Simulation summary

We ran r²SCAN+rVV10 on HfMnTe<sub>4</sub> (space group P2/m) and found that its density of states at the Fermi level with spin-orbit coupling is 0.43 per eV per atom.
We ran HSE on AgBa<sub>32</sub>F<sub>16</sub>O<sub>48</sub>Y<sub>15</sub> (space group Cm) and found that its calculated fundamental gap including spin–orbit effects is 3.63 eV.
We ran r²SCAN on NbTa<sub>4</sub>Ti<sub>2</sub> (space group P-1) and found that its C<sub>45</sub> is 3.9 GPa, its C<sub>46</sub> is -2.8 GPa and its C<sub>56</sub> is -2.4 GPa.
We ran r²SCAN+rVV10 shifted to the HSE06 gap on C<sub>14</sub>H<sub>10</sub>N<sub>6</sub> (space group P-1) and found that its optical absorption edge at 1 μm⁻¹ (direct transitions only) is 4.19 eV, its calculated onset–gap separation (E<sub>onset</sub> − E<sub>gap</sub>) is 0.07 eV, its optical absorption edge at 10 μm⁻¹ (direct transitions only) is 4.44 eV, its α<sub>dir</sub>(589 nm) is 0.00 per μm and its ideal solar cell efficiency for a 0.5 μm thick absorber with direct absorption only is 0.0 %.
When a neutral Ti vacancy defect (VTi) (site 1 of 3) in Co<sub>4</sub>MoTi<sub>5</sub> (space group P4/mmm) (40-atom simulation cell, with respect to the elemental phases) is calculated with r²SCAN+rVV10, the defect formation energy is 2.51 eV.
When As<sub>2</sub>Cu<sub>3</sub>O<sub>8</sub> (space group P-1) (double counting: following, bands: r2scan, kelvin: 600) is calculated with r²SCAN+DMFT at 600 K, the percentage of magnetic-ion-derived states at the poorer edge of the DMFT gap E<sub>g</sub>, reported as 0 if E<sub>g</sub> is zero or set by a wide band is 60 %.
When Ta4MoC4 (space group I4/m) is calculated with r²SCAN, the Ta 5d contribution to N(E<sub>F</sub>) in states per eV per Ta atom is 0.25, the Mo 4d contribution to N(E<sub>F</sub>) in states per eV per Mo atom is 0.73 and the C 2p contribution to N(E<sub>F</sub>) in states per eV per C atom is 0.086.
When LiP<sub>2</sub>Pd<sub>2</sub>Y (space group P-3m1) is calculated with r²SCAN, the free-carrier plasma frequency is 5.37 eV, the rms electron group velocity at E<sub>F</sub> is 6.72 ×10⁵ m/s, the figure of merit ρ<sub>0λ</sub> is 11.8 ×10⁻¹⁶ Ω m², the ω<sub>p</sub>,min is 4.99 eV, the maximum plasma energy ħω_p is 5.55 eV and the resistivity × MFP along the best axis is 10.7 ×10⁻¹⁶ Ω m².
When BaTlInAs2 (space group C2/m) is calculated with r²SCAN+rVV10, the electron DOS mass m<sub>de</sub> is 1.0 m_e, the electron effective density of states (Nc) at 300 K is 2.5e+19 cm⁻³, the energy separation to the next conduction band is 1.02 eV, the m<sub>h</sub>* is 0.45 m_e, the valence-band density-of-states effective mass is 0.79 m_e and the effective density of states in the valence band at 300 K is 1.8e+19 cm⁻³.
When CdHg<sub>2</sub>S<sub>2</sub>Se (space group R3m) (biaxial ε<sub>∥</sub> = -1.5%, (0001) plane) is calculated with PET-OMAD-S (machine-learned potential), the mean atomic volume is 25.8 Å³/atom.
We ran r²SCAN on Al<sub>3</sub>Ni<sub>2</sub>Pt (space group P4/mmm) and found that its enthalpy of formation is -0.77 eV per atom.
When O<sub>4</sub>Ti<sub>3</sub> (space group I4<sub>1</sub>md) is calculated with r²SCAN+U, the incompressibility is 176 GPa.
We ran r²SCAN+U on CaUF6 (space group Fm-3m) and found that its Bader volume averaged over Ca sites is 12.0 Å3, its Bader volume averaged over U sites is 17.8 Å3 and its Bader volume averaged over F sites is 18.4 Å3.
When AlNiO<sub>4</sub>Zn (space group C2/c) is calculated with r²SCAN+U shifted to the HSE06 gap, the calculated onset–gap separation (E<sub>onset</sub> − E<sub>gap</sub>) is 0.27 eV, the optical absorption edge at 10 μm⁻¹ (direct transitions only) is 2.28 eV, the α<sub>dir</sub>(589 nm) is 0.00 per μm and the ideal solar cell efficiency for a 0.5 μm thick absorber with direct absorption only is 16.1 %.
We ran PET-MAD-S 1.6 (machine-learned potential) on C<sub>2</sub>PbSi<sub>5</sub> (space group Cm) (remark: doubtful: it relaxed to a cell whose proportions differ from the given one's by over 8%; without LO-TO splitting) and found that its top zone-centre optical mode is 749 cm-1.
When BaMnPuO6 (space group P-31c) is calculated with r²SCAN, the mean atomic volume is 15.5 Å³/atom.